* GeSbS in Pnna, #52: r2SCAN+rVV10 modulus of elasticity in shear 11.0 GPa, modulus of elasticity in tension 28.2 GPa, Poisson's ratio ν 0.28, density 4.34 g cm⁻³, bulk modulus under hydrostatic loading 15.8 GPa, AU 4.5
* MoMgF6 in P-31c, #163, +0.8% biaxial strain in the (0001) plane: PBEsol mean density of states in a window of roughly ±0.4 eV centred on EF 0.512 states/eV per atom, spin polarisation in the vicinity of the Fermi level 100 %, maximum local spin moment 1.247 μ_B, ΔE vs. the undeformed cell 0.310 meV per atom, average in-plane stress (σxx + σyy)/2 (tensile > 0) 0.348 GPa
* CoKRbBr4 in P2_1/m, #11: r2SCAN+U+rVV10 principal component of the electric field gradient at the rubidium site -1.40 ×10²¹ V/m², asymmetry parameter of the electric field gradient at Rb 0.42, size of the Rb NMR quadrupolar coupling CQ 4.53 MHz, highest nuclear quadrupole resonance frequency of rubidium 2.33 MHz, principal component of the electric field gradient at the potassium site -1.03 ×10²¹ V/m², asymmetry parameter of the electric field gradient at K 0.54
* W3CrO12 in Cm, +2% biaxial strain in the (001) plane: r2SCAN mean atomic volume 13.9 A^3/atom
* Ag4Zn8In in Pmm2: r2SCAN unscreened free-electron (Drude) plasma energy 6.84 eV, lowest bare plasma energy over all polarisations 5.73 eV, lowest plasmon excitation energy 10.63 eV, −Re(ε)/Im(ε) at a wavelength of 633 nm 0.81, solar energy absorption of an opaque layer 21 %, light transmittance τv of a 10 nm layer 19 %
* ZnIn5S8 in F-43m: r2SCAN reflectance at a wavelength of 450 nm 22 %, reflectance at a wavelength of 550 nm 17 %, reflectance at a wavelength of 633 nm 15 %, reflectance at a wavelength of 650 nm 14 %
* Sr6TiO8 in Fm-3m, interstitial H: r2SCAN with HSE06 band edges (+/-) level relative to the valence band maximum 3.54 eV, (+/-) level's depth below the conduction band minimum 1.21 eV
* RhBa6Se2Br3 in C2/m, #12: r2SCAN+rVV10 free-carrier plasma frequency 0.88 eV, root-mean-square Fermi velocity 1.26 ×10⁵ m/s, ρ0λ product 88.9 ×10⁻¹⁶ Ω m², ħω_p,min 0.75 eV, maximum plasma energy ħω_p 1.04 eV, resistivity × MFP along the best axis 67.6 ×10⁻¹⁶ Ω m²
* NbAgTl2S4 in Fddd, #70: r2SCAN+rVV10 ΔE_hull 11 meV per atom, atomization energy per atom 4.06 eV atom⁻¹, density 5.77 g cm⁻³, ΔHf (incl. SOC) -0.653 eV atom⁻¹
* mangangordonite (MnAl2(PO4)2(OH)2·8H2O): r2SCAN+U nearest-neighbour H–O distance 0.97 Å, nearest-neighbour P–O distance 1.54 Å, nearest-neighbour Al–O distance 1.86 Å, nearest-neighbour Mn–O distance 2.16 Å
* YO4N in Aem2, #39: r2SCAN+rVV10 shifted to the HSE06 gap zero-frequency electronic refractive index 1.80, electronic part of the relative permittivity (εel) 3.24, real part of the complex refractive index at 589 nm 1.83, optical birefringence (λ → ∞) 0.113, birefringence at 589 nm 0.122, constringence 41
* Ta3N5 in Cmcm, Y on Ta's site, site 4c at 0 0.2 0.25, in equilibrium with the phases into which the crystal would decompose: r2SCAN with HSE06 band edges (remark: further charges may be stable) formation energy for EF in the middle of the band gap 2.88 eV
* LaMgAu4Al2 in R-3m: r2SCAN colour parameter L* 83, CIELAB a* 0.00, CIELAB yellow-blue coordinate b* 6, CIELAB chroma 6
* CuZr3Mg2 in P4/mmm, #123: PBEsol frequency of the lowest Γ-point optical mode (negative values denote imaginary frequencies) 75.67 cm-1
* Pt5CaAs in R-3, #148: r2SCAN principal component of the electric field gradient at the arsenic site -10.5 ×10²¹ V/m², asymmetry parameter of the electric field gradient at As 0.00, size of the As NMR quadrupolar coupling CQ 79.1 MHz, highest nuclear quadrupole resonance frequency of arsenic 39.5 MHz
* Sn2GeTe3 in P-3m1, #164: r2SCAN+rVV10 conduction-band density-of-states effective mass 1.4 m0, electron effective density of states (Nc) at 300 K 4.2e+19 per cm³, energy offset of the second conduction band from the first 0.00 eV, effective hole mass 0.024 m0, valence-band density-of-states effective mass 0.029 m0, effective density of states in the valence band at 300 K 1.2e+17 per cm³
* C14H18Br2I2N2 in P-1: r2SCAN+rVV10 elastic stiffness C44 10.2 GPa, elastic stiffness C55 3.1 GPa, elastic stiffness C66 6.4 GPa, elastic stiffness C14 -1.4 GPa, elastic stiffness C15 -1.6 GPa, elastic stiffness C16 0.8 GPa
* ZrS3 in P2_1/m, #11, point defect N_S, site 2e at 0.63 0.25 0.83: HSE06 (2+/+) level relative to the valence band maximum 0.17 eV, (2+/+) level's depth below the conduction band minimum 1.81 eV, (+/0) level relative to the valence band maximum 0.67 eV, (+/0) level's depth below the conduction band minimum 1.31 eV, (0/-) level relative to the valence band maximum 1.31 eV, (0/-) level's depth below the conduction band minimum 0.67 eV
* CuIrNbMg in F-43m, #216: r2SCAN mean atomic volume 15.2 A^3/atom
* VLiI4 in P-1, #2: r2SCAN+U+rVV10 shifted to the HSE06 gap n(589 nm) at 48° from c 2.01, refractive index n at 39° from [100] (λ = 589 nm) 2.08, refractive index n at 42° from [010] (λ = 589 nm) 2.27
* orthorhombic ScLaO3: r2SCAN density 5.78 g cm⁻³, E_compound − E_competing phases -63 meV per atom, atomization energy per atom 7.13 eV atom⁻¹ [experiment: density = 5.786 g/cm³ (perovskite, from unit-cell volume)]
* Y3O5 in P6_3/mcm, #193: r2SCAN density 5.90 g cm⁻³, E_compound − E_competing phases 188 meV per atom, atomization energy per atom 6.76 eV atom⁻¹
* Al7GaP8 in F-43m, #216: r2SCAN+rVV10 modulus of elasticity in shear 52 GPa, modulus of elasticity in tension 131 GPa
* Au7Ir in Fm-3m, #225: r2SCAN B0 174 GPa